Calculated properties

Q: What does r2SCAN+rVV10+SOC give for TlLiBr2 (Cmcm, #63)?
A: The unit cell volume is 461.7 Å³, the number of atoms in the cell is 16 and the volume per atom is 28.86 Å³.

Task: estimate the r²SCAN result for SrBa2Ge2O7 (I4/mmm, #139).
Answer: unit cell volume (Z = 2) 316.6 Å³

Task: estimate the r²SCAN result for Mo2MgCN2 (R-3m, #166).
Answer: unit cell volume (hexagonal axes, 18 atoms) 176.9 Å³

Task: estimate the r2SCAN+rVV10 result for Hg4MgSeTe4 (Imm2, #44).
Answer: unit cell volume 660.0 Å³, number of formula units Z 2 and volume per atom 33.00 Å³